Computed values

CaNi7O14 [P-3] by r²SCAN+U+rVV10 => magnetic moment 0.00 μB per formula unit
orthorhombic CdMgN3P [Pna2_1] by r2SCAN meta-GGA => magnetic moment 0.00 μB per formula unit
trigonal BMoS3 [P-3m1] by r²SCAN+rVV10 => magnetic moment 0.00 μB per formula unit
rhombohedral B2CTh [R-3m] by r²SCAN+rVV10 => magnetic moment 0.00 μB per formula unit
monoclinic As3NSn2Zn2 [C2] by r2SCAN meta-GGA => magnetic moment 0.00 μB per formula unit
corundum-type Mg4Nb2O9 by HSE06 hybrid DFT => magnetic moment 0.00 μB per formula unit
triclinic Au2InSe5Y [P1] by r²SCAN+rVV10 => magnetic moment 0.00 μB per formula unit
trigonal Au2CoInPd [P3m1] by r2SCAN meta-GGA (remark: another spin order may be lower) => magnetic moment 1.68 μB per formula unit
D022 Al3Nb by r2SCAN meta-GGA => magnetic moment 0.00 μB per formula unit
YSbO3 [Pnma] by r2SCAN meta-GGA => magnetic moment 0.00 μB per formula unit
trigonal As2Ge2Lu2Se3 [P-3m1] by r²SCAN+D4 => magnetic moment 0.00 μB per formula unit
trigonal Lu2O2S [P-3m1] by DFT (PBE) => magnetic moment 0.00 μB per formula unit